{"formula": "SrSnO₃ (strontium stannate)", "sg": "R3̄, #148", "xc": "PET-OMAD-S (machine-learned potential)", "unit cell volume (hexagonal axes, 30 atoms) [Å³]": 438.5}